First-principles data

Li2Ti6O13 in C2/m, Ti monovacancy, Wyckoff 4i, x = 0.23, y = 0, z = 0.77, growth conditions giving the defect its lowest formation energy / r2SCAN with HSE06 band edges (remark: further charges may be stable) / formation energy with Fermi level at valence band top (charge -2) 8.80 eV / formation energy with Fermi level at valence band top (charge -3) 11.41 eV / formation energy with Fermi level at valence band top (charge -4) 13.12 eV
MgGa2SnAs4 in I-42m, Al dopant on a Sn site, Δμ at the growth limit of lowest defect ΔH_f / r2SCAN+rVV10 with HSE06 band edges / formation energy with Fermi level at valence band top (charge +1) 1.36 eV / formation energy with Fermi level at valence band top (charge 0) 0.96 eV / formation energy with Fermi level at valence band top (charge -1) 0.99 eV
Cu2ZnSnSe3S in P1, H interstitial, Δμ at the growth limit of lowest defect ΔH_f / r2SCAN with HSE06 band edges / formation energy with Fermi level at valence band top (charge +1) 1.01 eV / formation energy with Fermi level at valence band top (charge 0) 1.91 eV / formation energy with Fermi level at valence band top (charge -1) 2.82 eV
GaAl7N8 in Cm, antisite N on the Al sublattice, Wyckoff position 4b at (0.25, 0.25, 0.5), most favourable chemical potential limit for the defect / r2SCAN with HSE06 band edges (remark: further charges may be stable) / formation energy with Fermi level at valence band top (charge -4) 25.10 eV
K3Ge(OH)S3·H2O in P-1, F dopant on a S site, 2i site, fractional coordinates 0.16, 0.89, 0.74, in equilibrium with the competing phases the host would decompose into / r2SCAN with HSE06 band edges / formation energy with Fermi level at valence band top (charge +1) -0.97 eV / formation energy with Fermi level at valence band top (charge 0) 1.79 eV / formation energy with Fermi level at valence band top (charge -1) 4.11 eV
β-GaTe, Sb dopant on a Te site, Δμ at the growth limit of lowest defect ΔH_f / r2SCAN+rVV10 with HSE06 band edges / formation energy with Fermi level at valence band top (charge 0) 0.75 eV / formation energy with Fermi level at valence band top (charge -1) 0.79 eV
LaVO4 in P21/c, interstitial La, in the growth that favours it most / r2SCAN with HSE06 band edges / formation energy with Fermi level at valence band top (charge +3) -6.24 eV / formation energy with Fermi level at valence band top (charge +2) -2.86 eV / formation energy with Fermi level at valence band top (charge +1) 0.61 eV / formation energy with Fermi level at valence band top (charge 0) 4.40 eV
Al3O3N in R-3m, N monovacancy, Δμ at the growth limit of lowest defect ΔH_f / r2SCAN with HSE06 band edges (remark: further charges may be stable) / formation energy with Fermi level at valence band top (charge +3) -4.60 eV / formation energy with Fermi level at valence band top (charge +2) -3.46 eV / formation energy with Fermi level at valence band top (charge +1) -1.74 eV / formation energy with Fermi level at valence band top (charge 0) 3.47 eV / formation energy with Fermi level at valence band top (charge -1) 9.48 eV / formation energy with Fermi level at valence band top (charge -2) 15.50 eV
Be5Te3Se2 in I-4m2, native Te interstitial, Δμ at the growth limit of lowest defect ΔH_f / r2SCAN with HSE06 band edges (remark: further charges may be stable) / formation energy with Fermi level at valence band top (charge +2) 3.72 eV / formation energy with Fermi level at valence band top (charge +1) 4.02 eV
stibioclaudetite (SbAsO3) in P21/c, N on O's site, site 4e at 0.35 0.64 0.45, in the growth that favours it most / r2SCAN+rVV10 with HSE06 band edges (remark: further charges may be stable) / formation energy with Fermi level at valence band top (charge +3) 1.74 eV / formation energy with Fermi level at valence band top (charge +2) 2.21 eV / formation energy with Fermi level at valence band top (charge +1) 2.67 eV / formation energy with Fermi level at valence band top (charge 0) 3.25 eV / formation energy with Fermi level at valence band top (charge -1) 4.55 eV
As2SeS2 in P2_1/c, antisite S on the Se sublattice, Δμ at the growth limit of lowest defect ΔH_f / r2SCAN+rVV10 with HSE06 band edges / formation energy with Fermi level at valence band top (charge +2) 0.39 eV / formation energy with Fermi level at valence band top (charge 0) 0.04 eV
Ga2TeS4 in I4/m, F dopant on a S site, Δμ at the growth limit of lowest defect ΔH_f / r2SCAN+rVV10 with HSE06 band edges (remark: further charges may be stable) / formation energy with Fermi level at valence band top (charge +1) 0.44 eV / formation energy with Fermi level at valence band top (charge 0) 1.95 eV / formation energy with Fermi level at valence band top (charge -1) 3.00 eV
Mg4Sb2O9 in P-3c1, N dopant on an O site, 6f (0.29, 0, 0.25), growth limit minimizing the defect's ΔH_f / r2SCAN with HSE06 band edges / formation energy with Fermi level at valence band top (charge +1) 2.86 eV / formation energy with Fermi level at valence band top (charge 0) 3.90 eV / formation energy with Fermi level at valence band top (charge -1) 6.50 eV
MgGe2O5 in P-1, Al dopant on a Mg site, Δμ at the growth limit of lowest defect ΔH_f / r2SCAN with HSE06 band edges / formation energy with Fermi level at valence band top (charge +1) -2.42 eV / formation energy with Fermi level at valence band top (charge 0) 2.21 eV / formation energy with Fermi level at valence band top (charge -1) 7.28 eV
Ba2CaTe3 in P-3m1, La dopant on a Ba site, Δμ at the growth limit of lowest defect ΔH_f / r2SCAN+rVV10 with HSE06 band edges / formation energy with Fermi level at valence band top (charge +1) -1.84 eV / formation energy with Fermi level at valence band top (charge -2) 5.29 eV / formation energy with Fermi level at valence band top (charge -3) 7.77 eV
bulk Janus 3R-MoSeS, antisite Se on the S sublattice, Δμ at the growth limit of lowest defect ΔH_f / r2SCAN+rVV10 with HSE06 band edges / formation energy with Fermi level at valence band top (charge 0) 0.01 eV
GaAl3P4 in P-43m, Mg dopant on a Ga site, Δμ at the growth limit of lowest defect ΔH_f / r2SCAN with HSE06 band edges / formation energy with Fermi level at valence band top (charge 0) 1.66 eV / formation energy with Fermi level at valence band top (charge -1) 1.78 eV
Ba2P2TeO9 in P-1, O vacancy, site 2i at 0.47 0.7 0.81, in the growth that favours it most / r2SCAN with HSE06 band edges (remark: further charges may be stable) / formation energy with Fermi level at valence band top (charge +2) -2.71 eV / formation energy with Fermi level at valence band top (charge +1) -0.07 eV / formation energy with Fermi level at valence band top (charge 0) 2.52 eV
Rb5LiO2Te in P4/mmm, Rb monovacancy, Wyckoff 1a (0, 0, 0), at the chemical potential limit that most favors the defect / r2SCAN+rVV10 with HSE06 band edges (remark: further charges may be stable) / formation energy with Fermi level at valence band top (charge 0) 1.79 eV / formation energy with Fermi level at valence band top (charge -1) 2.42 eV
BaAg2O2 in I4_1/amd, Ag monovacancy, μ_i fixed by the host's decomposition phases / r2SCAN with HSE06 band edges / formation energy with Fermi level at valence band top (charge +1) 1.40 eV / formation energy with Fermi level at valence band top (charge 0) 1.59 eV / formation energy with Fermi level at valence band top (charge -1) 2.06 eV
KZn2(BO3)Cl2 in R32, Li on Zn's site, in the growth that favours it most / r2SCAN with HSE06 band edges (remark: further charges may be stable) / formation energy with Fermi level at valence band top (charge 0) 1.56 eV / formation energy with Fermi level at valence band top (charge -1) 3.27 eV
Rb2Bi2(SeO3)3F2 in Cm, Pb dopant on a Bi site, Wyckoff 2a (0.71, 0, 0.18), at the chemical potential limit that most favors the defect / r2SCAN with HSE06 band edges / formation energy with Fermi level at valence band top (charge -1) 1.75 eV
GeAt4O12 in P-1, Tb dopant on an At site, 2i site, fractional coordinates 0.01, 0.72, 0.33, in equilibrium with the competing phases the host would decompose into / r2SCAN with HSE06 band edges (remark: further charges may be stable) / formation energy with Fermi level at valence band top (charge 0) 2.80 eV / formation energy with Fermi level at valence band top (charge -2) 5.53 eV
C22H8F8 in P-1, Cl dopant on a F site, Wyckoff 2i, x = 0.49, y = 0.99, z = 0.35, growth conditions giving the defect its lowest formation energy / r2SCAN+rVV10 with HSE06 band edges / formation energy with Fermi level at valence band top (charge 0) 0.25 eV